Calculated properties

DFT (r2SCAN) run on orthorhombic AlCrGe in No. 43 finished: unit cell volume (24 atoms) = 353.0 Å³